Computed values

We ran DFT-r2SCAN on Ni3Mg2GeO8 [#160] and found that its unit cell volume (hexagonal axes, 42 atoms) is 419.6 Å³. We ran PET-OMat-S (machine-learned potential) on ScZr2N3 [#71] and found that its volume of the conventional unit cell (Z = 2) is 143.0 Å³. When Bi2O2BrCl [P4mm] is calculated with r2SCAN+D4, the unit cell volume (6 atoms) is 119.6 Å³. We ran MACE-MPA-0 (machine-learned potential) on Al2BiTiO6 [#123] and found that its unit-cell volume is 104.3 Å³ and its number of formula units Z is 1. We ran r2SCAN+rVV10 on PbZnO3 [#148] and found that its conventional cell volume (hexagonal axes, Z = 6) is 364.2 Å³ and its volume per atom is 12.14 Å³. When Zr2Ru3NiSi2Ge [Amm2] is calculated with HSEsol, the volume of the conventional unit cell is 263.4 Å³ and the number of formula units Z is 2. When FeAu [P4/nmm] is calculated with PET-OMat-S (machine-learned potential), the unit cell volume (Z = 2) is 60.25 Å³. When Sn4OsCa [#140] is calculated with DFT-r2SCAN, the unit cell volume is 580.8 Å³ and the number of formula units Z is 4. When Au4Ag12Te7Se [#146] is calculated with DFT-r2SCAN, the unit cell volume (hexagonal axes, 72 atoms) is 1695 Å³. We ran r2SCAN+rVV10 on WNbS2Te2 [#187] and found that its cell volume V (Z = 1) is 134.1 Å³. We ran rev-vdW-DF2 on NbMo3Se3Te5 [P3m1] and found that its volume of the unit cell is 284.6 Å³, its number of atoms in the cell is 12 and its volume per atom is 23.72 Å³. We ran SevenNet-l3i5 (machine-learned potential) on B11 TiAu [P4/nmm] and found that its volume of the unit cell is 68.93 Å³, its number of formula units Z is 2 and its volume per atom is 17.23 Å³. We ran TM on HgSnS2 [#5] and found that its unit cell volume is 185.6 Å³ and its number of formula units Z is 2. We ran DFT-PBE on fluorite-type CoSi2 and found that its cell volume (12 atoms) is 154.1 Å³. We ran DFT-PBEsol on In5As4Sb [#82] and found that its unit-cell volume is 584.3 Å³ and its number of formula units Z is 2. When Sn7Si [#115] is calculated with PET-OMat-S (machine-learned potential), the volume of the unit cell is 276.0 Å³ and the number of formula units Z is 1.